First-principles data

Ba4BiOP in I4mm | r2SCAN and r2SCAN+rVV10 (remark: signs depend on the cell's orientation) | r33^ion -2.48 pm/V | r51^ion 3.69 pm/V | r13^ion 2.75 pm/V
AlO3Y in Pmc2_1 | r2SCAN (remark: signs depend on the cell's orientation) | r33^ion 2.44 pm/V | r23^ion 1.50 pm/V | r13^ion 1.12 pm/V | r51^ion 0.70 pm/V | r42^ion 0.36 pm/V
α-AlCl4Cu | r2SCAN (remark: signs depend on the cell's orientation) | r63^ion -1.87 pm/V | r41^ion -1.79 pm/V
Na3O5Re in P3_121 | r2SCAN (remark: signs depend on the cell's orientation) | r41^ion 1.20 pm/V | r11^ion 0.28 pm/V
In2Se2Te2Zn in C2 | r2SCAN and r2SCAN+rVV10 (remark: signs depend on the cell's orientation) | r12^ion -1.70 pm/V | r61^ion 0.24 pm/V | r43^ion 0.82 pm/V | r32^ion 0.41 pm/V | r22^ion -0.22 pm/V | r41^ion 0.42 pm/V
DyNiBi in F-43m | r2SCAN (remark: signs depend on the cell's orientation) | r41^ion -0.75 pm/V
FSe in P1 | r2SCAN and r2SCAN+rVV10 (remark: signs depend on the cell's orientation) | r33^ion -4.19 pm/V | r51^ion -1.37 pm/V | r21^ion -1.50 pm/V | r13^ion -2.09 pm/V | r62^ion 0.39 pm/V | r61^ion 0.19 pm/V